DFT results

At the r2SCAN+rVV10 level, monoclinic Cd₃GaSb₃ (space group P2₁/c, monoclinic) shows a density ρ of 6.23 g cm⁻³, an energy above the lowest-energy combination of other phases of 55 meV atom⁻¹ and a cohesive energy per atom of 2.25 eV atom⁻¹.